Computed values

When monoclinic CaGe₂O₅ is calculated with DFT-HSE06, the unit cell volume is 366.3 Å³ and the number of atoms in the cell is 32.
When cubic VAu₇ (Fm3̄m) is calculated with vdW-DF-cx, the unit cell volume is 553.2 Å³, the number of formula units Z is 4 and the volume per atom is 17.29 Å³.